With r2SCAN+rVV10, we obtain for cubic IrPS (space group P213, no. 198) a total magnetic moment per formula unit of 0.00 μB.

With r2SCAN+rVV10, we obtain for Na3VSe4 (space group P212121) a magnetic moment of 0.00 μB per formula unit.

Calculations on tetragonal Cs8PdI6 (space group P4/mmm, no. 123) with r2SCAN+rVV10 yield a net magnetic moment of 0.00 μB per formula unit.

Calculations on rhombohedral Ba14Tm5TaO24 (space group R-3, no. 148) with HSE (remark: 4f moments left out) yield a magnetic moment of 0.00 μB/formula unit.

Calculations on Ta2Te (space group P4/mmm) with r2SCAN+rVV10 yield a total magnetic moment of 0.00 μB/formula unit.

Calculations on cubic Be15V6Mn8 (space group Fm-3m, no. 225) with GGA-PBE yield a net moment of 0.00 μB/formula unit.

With PBE+U, we obtain for orthorhombic Rb2CrVF10 (space group Pmc21, no. 26) a total magnetic moment of 0.00 μB per formula unit.

Calculations on CsCl-type ruthenium monosilicide (space group Pm-3m, no. 221) with r2SCANh yield a total magnetic moment per formula unit of 0.00 μB.

With r²SCAN, we obtain for orthorhombic LiRhB (space group Fddd, no. 70) a magnetic moment of 0.00 μB per formula unit.

Calculations on hexagonal PbMo3Se3 (space group P63/m, no. 176) with r²SCAN yield a total magnetic moment of 0.00 μB per formula unit.

Calculations on monoclinic Hf2Cr2C3 (space group C2/m, no. 12) with r2SCAN+rVV10 yield a net moment per formula unit of 0.00 μB.

Calculations on tetragonal TbRu2B2 (space group I4/mmm, no. 139) with r²SCAN (remark: another spin order may be lower) yield a magnetic moment of 6.18 μB per formula unit.